Compound	Symmetry	Functional	Remark	Energy of mixing ΔE_mix (reference states: Rh2CuSi and Rh2CuSn, both in space group Fm-3m) [meV per atom]
orthorhombic SnCu3Rh6Si2	Immm, no. 71	LDA	doubtful: it includes the strain energy of another functional's geometry	9.631